Within r2SCAN, L-antimony(III) oxyfluoride in Pnma, orthorhombic is found to have a crystallographic density Dx of 5.13 g/cm3, an energy relative to the most stable decomposition products of -8 meV atom⁻¹ and an atomization energy per atom of 3.97 eV atom⁻¹.
HoN2Ta in P6_3/mmc, hexagonal was studied in r2SCAN, where its crystallographic density Dx equals 13.03 g/cm3, its energy relative to the most stable decomposition products equals -2 meV atom⁻¹ and its N(EF) equals 0.02 per eV per atom.
Within r2SCAN, B2Cr2Ir in Cmcm, orthorhombic is found to have a crystallographic density Dx of 10.6 g/cm3.
Within r2SCAN, VSbO4 (vanadium antimonate) in I4_1md, tetragonal is found to have a crystallographic density Dx of 5.96 g/cm3 and an atomization energy per atom of 5.17 eV atom⁻¹. In the lab, VSbO4 (P42/mnm) shows a density of 5980 kg/m³.